- CuNi40IrTe32(001) surface in Pm, #6: r2SCAN H adsorption energy (r2SCAN) 0.20 eV, S adsorption energy (r2SCAN) 0.19 eV, r²SCAN adsorption energy difference ΔE_H* − ΔE_S* 0.01 eV